Simulation summary

1. Ca3Al2As4 (space group Pnnm), T = 300 K: r2SCAN lattice heat conductivity 4.2 W/mK, lattice thermal conductivity without isotope scattering 4.2 W/mK, polycrystalline lattice thermal conductivity (100 nm grain size) 3.0 W/mK, lattice component of thermal diffusivity 2.6 mm²/s, constant-volume volumetric heat capacity ρc_v 1.59 MJ/(m³ K), anharmonic linewidth/frequency (heat-capacity-weighted, %) 1.1
2. BaSi4O9 (space group P-6c2), T = 300 K: r2SCAN a-axis phonon thermal conductivity κph 3.3 W/mK, lattice contribution to the b-axis thermal conductivity 3.3 W/mK, κL,c 8.8 W/mK
3. SrSnV2O8 (space group C2/c), T = 600 K: r2SCAN lattice heat conductivity 1.2 W/mK, lattice thermal conductivity without isotope scattering 1.2 W/mK, polycrystalline lattice thermal conductivity (100 nm grain size) 1.1 W/mK, lattice component of thermal diffusivity 0.48 mm²/s, constant-volume volumetric heat capacity ρc_v 2.53 MJ/(m³ K), anharmonic linewidth/frequency (heat-capacity-weighted, %) 7.3
4. BaCrF5 (space group P2_12_12_1), T = 600 K: r2SCAN+U lattice heat conductivity 0.90 W/mK, lattice thermal conductivity without isotope scattering 0.90 W/mK, polycrystalline lattice thermal conductivity (100 nm grain size) 0.86 W/mK, lattice component of thermal diffusivity 0.32 mm²/s, constant-volume volumetric heat capacity ρc_v 2.83 MJ/(m³ K), anharmonic linewidth/frequency (heat-capacity-weighted, %) 7.8
5. ZnTeO4 (space group P2/c), T = 600 K: r2SCAN lattice heat conductivity 3.2 W/mK, lattice thermal conductivity without isotope scattering 3.2 W/mK, polycrystalline lattice thermal conductivity (100 nm grain size) 2.6 W/mK, lattice component of thermal diffusivity 0.93 mm²/s, constant-volume volumetric heat capacity ρc_v 3.41 MJ/(m³ K), anharmonic linewidth/frequency (heat-capacity-weighted, %) 3.9
6. C8H10O8P2U (space group P2_1/c), T = 300 K: r2SCAN+rVV10 a-axis phonon thermal conductivity κph 1.3 W/mK, lattice contribution to the b-axis thermal conductivity 1.2 W/mK, κL,c 1.0 W/mK
7. MnSbSe4 (space group C2/m), at 300 K: r2SCAN+rVV10 (remark: metallic, and in good metals electrons carry most of the heat; the lattice part leaves out scattering by electrons, so may be too high) a-axis phonon thermal conductivity κph 1.5 W/mK, lattice contribution to the b-axis thermal conductivity 11 W/mK, κL,c 8.9 W/mK
8. CaCuO2 (space group Cmcm), T = 600 K: r2SCAN a-axis phonon thermal conductivity κph 2.5 W/mK, lattice contribution to the b-axis thermal conductivity 3.5 W/mK, κL,c 5.2 W/mK
9. GdMnO3 (space group Pnma), T = 600 K: r2SCAN+U a-axis phonon thermal conductivity κph 2.6 W/mK, lattice contribution to the b-axis thermal conductivity 3.6 W/mK, κL,c 3.0 W/mK
10. BaNd2NiO5 (space group Immm), T = 300 K: r2SCAN+U a-axis phonon thermal conductivity κph 3.0 W/mK, lattice contribution to the b-axis thermal conductivity 1.9 W/mK, κL,c 1.4 W/mK
11. LiSr2SiO4F (space group P2_1/m), T = 300 K: r2SCAN lattice heat conductivity 1.4 W/mK, lattice thermal conductivity without isotope scattering 1.4 W/mK, polycrystalline lattice thermal conductivity (100 nm grain size) 1.3 W/mK, lattice component of thermal diffusivity 0.56 mm²/s, constant-volume volumetric heat capacity ρc_v 2.51 MJ/(m³ K), anharmonic linewidth/frequency (heat-capacity-weighted, %) 7.2
12. MgWO4 (space group P2/c), T = 300 K: r2SCAN a-axis phonon thermal conductivity κph 7.6 W/mK, lattice contribution to the b-axis thermal conductivity 6.1 W/mK, κL,c 6.5 W/mK
13. ZnGeAsP (space group Cc), T = 300 K: r2SCAN lattice heat conductivity 22 W/mK, lattice thermal conductivity without isotope scattering 23 W/mK, polycrystalline lattice thermal conductivity (100 nm grain size) 8.0 W/mK, lattice component of thermal diffusivity 13 mm²/s, constant-volume volumetric heat capacity ρc_v 1.77 MJ/(m³ K), anharmonic linewidth/frequency (heat-capacity-weighted, %) 0.72
14. Sm3GaO6 (space group Cmc2_1), T = 600 K: r2SCAN a-axis phonon thermal conductivity κph 2.6 W/mK, lattice contribution to the b-axis thermal conductivity 2.3 W/mK, κL,c 3.2 W/mK
15. NaAlSi3O8 (space group P-1), T = 300 K: r2SCAN lattice contribution to the b-axis thermal conductivity 2.0 W/mK, κL,c 1.9 W/mK; vs measured: thermal conductivity 2.2 W/(m K) (albite, 298 K, average of literature measurements, mostly 20-35 C), thermal conductivity 2.2 W/(m K) (albite)
16. Cu2GaAlSe2S2 (space group C2), T = 600 K: r2SCAN lattice heat conductivity 2.9 W/mK, lattice thermal conductivity without isotope scattering 2.9 W/mK, polycrystalline lattice thermal conductivity (100 nm grain size) 1.6 W/mK, lattice component of thermal diffusivity 1.4 mm²/s, constant-volume volumetric heat capacity ρc_v 2.02 MJ/(m³ K), anharmonic linewidth/frequency (heat-capacity-weighted, %) 6.2